Computed values

Formula	Space group	System	Theory	Result
Ti2AlN	P63/mmc	-	r²SCAN	Fermi-level density of states 0.46 per eV per atom
Nb3S4	P-3m1	isolated sheet, 1L nanosheet	r²SCAN+D3(BJ)-ATM+SOC	energy of cleavage 0.34 J m⁻²
Ni5As	C2/m	-	r²SCAN	net magnetic moment μ 0.00 μB per atom
LaZr3N4	Pm-3m	-	PET-OMAD-S (machine-learned potential)	enthalpy of formation -1.49 eV per atom
Ba3N2	P-3m1	-	r²SCAN+rVV10	net magnetic moment μ 0.02 μB per atom
Cs2RbVF6	R-3m	-	r²SCAN+U	5p orbital population per Cs atom (occupied states) 6.0; occupied Cs 5p band center relative to the valence band maximum -8.17 eV; 4p orbital population per Rb atom (occupied states) 6.0; occupied Rb 4p band center relative to the valence band maximum -10.29 eV; 3d orbital population per V atom (occupied states) 2.9; occupied V 3d band center relative to the valence band maximum -2.33 eV
NbVRu3Ge2	R3m	1 + 1 superlattice	PET-OMat-S (machine-learned potential)	atomic volume 15.4 Å³ per atom
CsAl3P6O20	Aea2	-	r²SCAN	hole effective mass along the c axis 3.3 m0; m*_h,a 5.9 m0; b-axis hole effective mass 9.2 m0
YCuMgTe3	P21/m	-	r²SCAN with spin–orbit coupling	r2SCAN band gap with spin-orbit coupling 0.52 eV
MgHg2Cd2Se5	I-4m2	vacant cadmium site	r²SCAN+rVV10 with HSE06 band edges	zero-phonon line energy E_ZPL for capture of an electron by the defect with charge -1 0.51 eV; relaxation energy for electron capture in charge state -1 0.41 eV; mean phonon energy of the q → q − 1 electron-capture transition with q = -1 22 meV; lower-bound Huang-Rhys factor for capture of an electron by the defect with charge -1 18.7; classical barrier height E_b for radiationless electron capture at defect charge -1 0.01 eV
Rb2YbI4	I4/mmm	-	r²SCAN shifted to the HSE06 gap with spin–orbit coupling	static refractive index n(0) 1.74; clamped-ion dielectric permittivity ε(∞) 3.04; n at 589 nm 1.81; long-wavelength birefringence 0.035; double refraction for 589 nm light 0.070; direct absorption onset at α = 1 μm⁻¹ 2.57 eV
Ge5Si10C	P3m1	-	r²SCAN	mass density 3.454 g/cc; ⟨d_NN⟩ 2.293 Å; a-axis length 3.803 Å; unit-cell parameter c 25.18 Å; mean Ge-site bond distance (CN = 4) 2.365 Å